Crystal & Symmetry & Functional & Result \\
\hline
W3MoGeSi7 & P4mm & rVV10 & unit cell volume 169.4 Å³; number of formula units Z 1 \\
BaSrNBr & No. 160 & revTPSS & unit cell volume (hexagonal axes, 12 atoms) 325.2 Å³; volume per atom 27.10 Å³ \\
nickel orthoborate kotoite & - & r²SCAN+U & volume of the unit cell (Z = 2) 200.9 Å³ \\
MnAlF$_7$ & No. 59 & r²SCAN+U & cell volume 547.2 Å³; number of formula units Z 4 \\
rhombohedral germanium selenide & - & DFT-PBE & unit cell volume (hexagonal axes) 142.0 Å³; number of atoms in the cell 6 \\
Na3Ti8B18 & P-6m2 & r²SCAN+rVV10 & volume of the conventional unit cell (Z = 1) 290.0 Å³ \\
Mn3Co2Ni & P-3m1 & DFT (LDA) & cell volume V 65.14 Å³; number of atoms in the cell 6 \\
CdInGaTe$_4$ & No. 82 & r²SCAN+rVV10 & cell volume V (Z = 2) 475.9 Å³ \\